{"compound": "MnInBr₂Cl", "space_group": "P2₁/m, monoclinic", "method": "r²SCAN+U+rVV10", "magnetic moment [μB/formula unit]": 0.00}
{"compound": "Hf2N", "space_group": "P-3m1", "method": "r²SCAN+rVV10", "total magnetic moment [μB per formula unit]": 0.00}
{"compound": "SrCr₂O₇", "space_group": "P4₂/nmc, tetragonal", "method": "r²SCAN", "net moment [μB/formula unit]": 0.00}
{"compound": "Nb₃MoO₈", "space_group": "Cm, monoclinic", "method": "r²SCAN+U", "magnetic moment [μB/formula unit]": 0.00}
{"compound": "ScBi₂FeO₆", "space_group": "R3, rhombohedral", "method": "r²SCAN", "remark": "not the ground state", "net magnetic moment [μB per formula unit]": 5.0}
{"compound": "Zr₂RhCd", "space_group": "Fm-3m, cubic", "method": "r²SCAN", "net magnetic moment [μB per formula unit]": 0.00}
{"compound": "Zr₄CoPd", "space_group": "P4/mmm, tetragonal", "method": "PBEsol+SOC", "remark": "another spin order may be lower", "net magnetic moment [μB per formula unit]": 0.56}
{"compound": "ZrNi₄Zn", "space_group": "F-43m, cubic", "method": "r²SCAN", "magnetic moment [μB per formula unit]": 0.00}
{"compound": "Ce₃BiGe₄O₁₆", "space_group": "C2, monoclinic", "method": "r²SCAN", "remark": "the magnetic order is undecided", "net magnetic moment [μB/formula unit]": 0.81}
{"compound": "Li₃CaMnN₃", "space_group": "R-3, rhombohedral", "method": "r²SCAN", "net moment [μB/formula unit]": 0.00}
{"compound": "Pb₂Ta₃S₆", "space_group": "P-3m1, trigonal", "method": "vdW-DF-cx", "magnetic moment per formula unit [μB]": 0.00}
{"compound": "Li2MgGe", "space_group": "F-43m", "method": "HSE", "magnetic moment [μB/formula unit]": 0.00}
{"compound": "SrYGaTe₄", "space_group": "I4/mcm, tetragonal", "method": "r²SCAN", "total spin moment per formula unit [μB]": 0.00}
{"compound": "Ni2AlSbO6", "space_group": "R3", "method": "r²SCAN+U", "total magnetic moment [μB/formula unit]": 0.00}
{"compound": "Cr2Be3B", "space_group": "P63/mmc", "method": "GGA-PBEsol", "total spin moment per formula unit [μB]": 0.00}
{"compound": "Mg₂Ni₃O₅", "space_group": "P2₁/m, monoclinic", "method": "r²SCAN+U", "magnetic moment per formula unit [μB]": 0.00}